Crystal & Symmetry & Method & Remark & Magnetic moment [μB/formula unit] \\
\hline
Mg3ZnO4 & Pm-3m & r2SCAN & - & 0.00 \\
Ca2Ge2As3P & C2 & r2SCAN & - & 0.00 \\
Fe2Ni9Pb & P4/mmm & r2SCAN & another spin order may be lower & 11.52 \\
IrOF4 & C222_1 & r2SCAN+rVV10 & - & 0.00 \\
CeRuSi & P4/nmm & r2SCAN & the magnetic order is undecided & 1.3 \\
Ga4SnBi2Te & I-42m & r2SCAN+rVV10 & - & 0.00 \\
Mg3Co4Ga & P4/mmm & r2SCAN & doubtful: it relaxed to a cell whose proportions differ from the given one's by over 8%; another spin order may be lower & 2.84 \\
H12CuSiN2O6 & P-1 & r2SCAN & another spin order may be lower & 1.00 \\
Y3Ga5 & Fdd2 & PBE & - & 0.00 \\
NbAl3 & Pm-3m & r2SCAN & - & 0.00 \\
PtFe5 & P4/mmm & PBE & - & 13.66 \\
Mg38GeO40 & Pm & HSE06 & - & 0.00 \\
Pt8Sn & I4/mmm & r2SCAN & - & 0.00 \\
ScPd2In2 & P-3m1 & r2SCAN & - & 0.00 \\
NaCuIrBr6 & P-31c & r2SCAN+rVV10 & - & 1.00 \\
CrH3 & Pm-3m & rSCAN & another spin order may be lower & 2.65 \\